Simulation summary

compound, space group, functional, Drude plasma frequency [eV], rms Fermi velocity √⟨v_F²⟩ [×10⁶ m/s], ħω_ln [meV], α²F(ω)/ω-weighted RMS phonon energy [meV], λ⟨ω²⟩ [meV²], phonon energy at which the cumulative electron-phonon coupling λ(ω) reaches half its total [meV]
intermetallic Cu3Ag, Pmma, r2SCAN meta-GGA, 8.7, 1.16, 15, 18, 47, 16